Task: estimate the DFT (PBEsol) result for Ni₄Be₂Zn (space group #107).
Answer: unit-cell volume (14 atoms) 135.2 Å³

Q: What does SevenNet-0 (machine-learned potential) give for TiPdGe (space group #189)?
A: The unit-cell volume is 143.6 Å³ and the number of formula units Z is 3.

Q: What does r2SCAN meta-GGA give for BaIn2Ga2 (space group I4/mmm)?
A: The unit-cell volume is 258.7 Å³ and the number of atoms in the cell is 10.

Task: estimate the r2SCAN meta-GGA result for LiMgCd (space group #62).
Answer: unit cell volume 236.8 Å³ and number of atoms in the cell 12

Task: estimate the r2SCAN meta-GGA result for DySF (space group P4/nmm).
Answer: volume of the conventional unit cell (Z = 2) 96.30 Å³

Q: What does r2SCAN meta-GGA give for SrCaSn (space group #216)?
A: The cell volume V (12 atoms) is 471.6 Å³.

Task: estimate the r2SCAN meta-GGA result for K₂Ba₂W₃O₁₂ (space group #1).
Answer: unit cell volume (Z = 1) 391.0 Å³

Task: estimate the DFT (PBE) result for Li3Ga3Se4S2 (space group C2).
Answer: cell volume V 544.1 Å³, number of atoms in the cell 24 and volume per atom 22.67 Å³

Q: What does MACE-MPA-0 (machine-learned potential) give for CaZnO₂ (space group #59)?
A: The unit cell volume is 96.94 Å³ and the number of formula units Z is 2.

Q: What does PET-OMat-S (machine-learned potential) give for TiNiCo₅ (space group #123)?
A: The unit cell volume (7 atoms) is 85.89 Å³.

Q: What does DFT (PBEsol) give for AuCu₃ (space group #194)?
A: The unit cell volume is 102.4 Å³ and the number of formula units Z is 2.

Q: What does PET-OMAD-S (machine-learned potential) give for Zr₂TiB₆ (space group #166)?
A: The cell volume (hexagonal axes) is 258.2 Å³, the number of atoms in the cell is 27 and the volume per atom is 9.563 Å³.

Task: estimate the r2SCAN+D3(BJ) result for wurtzite ZnS (space group P63mc).
Answer: unit cell volume (4 atoms) 76.64 Å³ and volume per atom 19.16 Å³

Q: What does r2SCAN meta-GGA give for Ba₂Zr₂Al₇ (space group #164)?
A: The conventional cell volume is 322.5 Å³, the number of formula units Z is 1 and the volume per atom is 29.32 Å³.

Q: What does DFT (PBE) give for CrVO₃ (space group #161)?
A: The volume of the conventional unit cell (hexagonal axes) is 296.9 Å³, the number of atoms in the cell is 30 and the volume per atom is 9.897 Å³.

Q: What does r2SCAN meta-GGA give for B1 cadmium(II) telluride?
A: The conventional cell volume (8 atoms) is 223.6 Å³ and the volume per atom is 27.94 Å³.